Compound, Symmetry, System, Theory, G [GPa], Elastic modulus [GPa]
TaCrB3, Cmcm, no spin, GGA-PBE, 211, 512